DFT results

| Compound | Symmetry | Case | Functional | Formation energy [eV] |
|---|---|---|---|---|
| FeCo2Ga | P4/mmm | neutral Ga vacancy, 32-atom cell, from the pure elements | PET-OMat-S (machine-learned potential) | 2.64 |
| KHS₂O₇ | P2₁/c, No. 14 | neutral vacant potassium site (Va(K)), K-rich | r2SCAN meta-GGA | 6.81 |
| TiTaNbIr | F4̄3m, No. 216 | neutral vacant tantalum site (Va(Ta)), 32-atom cell, from the pure elements | r2SCAN meta-GGA | 3.10 |
| Cu₂WTe₄ | I4̄2m, No. 121 | neutral vacant copper site (Va(Cu)), Cu-rich | r²SCAN+rVV10 | 1.06 |